Within r2SCAN+rVV10, α-nickel molybdate is found to have a volume of 12.0 A^3/atom.